{"formula": "orthorhombic ZnV2O6", "sg": "Amm2, orthorhombic", "case": "(001) plane strained biaxially by +1%", "xc": "HSE06+BSE", "EB of the lowest-lying direct exciton [eV]": 1.375, "energy of the lowest optically active exciton [eV]": 2.227}
{"formula": "MgSO4", "sg": "I-4", "xc": "HSE06+BSE", "EB of the lowest-lying direct exciton [eV]": 1.974, "refractive index at λ = 589 nm from the Bethe–Salpeter equation": 1.475, "measured": "MgSO4 (phase not stated): refractive index 1.58 (powder, filler pigment)"}
{"formula": "1:2 ordered perovskite Ba3MgTa2O9", "xc": "HSE06+BSE", "remark": "doubtful: the reference from which the result counts may be unsound", "EB of the lowest-lying direct exciton [eV]": 0.682}
{"formula": "tetragonal BaPbMo2O8", "sg": "I-4, tetragonal", "xc": "HSE06+BSE", "EB of the lowest-lying direct exciton [eV]": 1.444, "energy of the lowest optically active exciton [eV]": 3.588, "refractive index at λ = 589 nm from the Bethe–Salpeter equation": 2.179}
{"formula": "monoclinic SrCaV2O7", "sg": "C2, monoclinic", "case": "lattice fixed to that of CaCdV2O7", "xc": "HSE06+BSE", "EB of the lowest-lying direct exciton [eV]": 2.044, "energy of the lowest optically active exciton [eV]": 3.619, "refractive index at λ = 589 nm from the Bethe–Salpeter equation": 1.987}
{"formula": "orthorhombic K2TlPO4", "sg": "Imm2, orthorhombic", "xc": "G0W0+BSE", "EB of the lowest-lying direct exciton [eV]": 0.951, "energy of the lowest optically active exciton [eV]": 4.888, "onset energy of strong light absorption (abs. coeff. 10/μm) [eV]": 4.759, "reflectance (589 nm) [%]": 8.893, "refractive index at 589 nm": 1.850}
{"formula": "tetragonal AgAsF4", "sg": "P4/mmm, tetragonal", "xc": "HSE06+BSE", "EB of the lowest-lying direct exciton [eV]": 0.650, "reflectance (589 nm) [%]": 10.84, "refractive index at 589 nm": 1.982}
{"formula": "Y2CN2O2", "sg": "P63/mmc", "case": "+2.25% uniaxial strain along [0001], other dimensions held", "xc": "HSE06+BSE", "EB of the lowest-lying direct exciton [eV]": 0.747, "refractive index at λ = 589 nm from the Bethe–Salpeter equation": 2.049}
{"formula": "trigonal YScCu2O4", "sg": "P-3m1, trigonal", "xc": "HSE06+BSE", "EB of the lowest-lying direct exciton [eV]": 0.505, "energy of the lowest optically active exciton [eV]": 3.460, "refractive index at λ = 589 nm from the Bethe–Salpeter equation": 2.377}
{"formula": "tetragonal KNbO3", "sg": "P4mm, tetragonal", "case": "(110) plane strained biaxially by +1%", "xc": "HSE06+BSE", "EB of the lowest-lying direct exciton [eV]": 0.495, "energy of the lowest optically active exciton [eV]": 3.313, "refractive index at λ = 589 nm from the Bethe–Salpeter equation": 2.377, "measured": "unstrained KNbO3 (Amm2): refractive index 2.3"}
{"formula": "monoclinic Sr2SiO4", "sg": "P21/m, monoclinic", "case": "under 4 GPa", "xc": "G0W0+BSE", "EB of the lowest-lying direct exciton [eV]": 0.859, "energy of the lowest optically active exciton [eV]": 6.519, "refractive index at λ = 589 nm from the Bethe–Salpeter equation": 1.760, "measured": "Sr2SiO4 (phase not stated) at ambient pressure: refractive index 1.727 (at 589 nm, least principal value)"}
{"formula": "Ba2MgF6", "sg": "I4/mmm", "case": "+1.5% biaxial strain in the (001) plane, other dimensions held", "xc": "HSE06+BSE", "remark": "doubtful: the reference from which the result counts may be unsound", "EB of the lowest-lying direct exciton [eV]": 1.126}
{"formula": "monoclinic SrO2", "sg": "C2/c, monoclinic", "xc": "HSE06+BSE", "EB of the lowest-lying direct exciton [eV]": 2.852, "energy of the lowest optically active exciton [eV]": 4.597}